DFT results

With an optimally tuned hybrid (PBE-based), we obtain for trigonal aluminum tantalate (No. 152) a tuned share of exact exchange at short range of 32.5 % and a spread of the Wannier function that it's tuned on of 1.10 Å².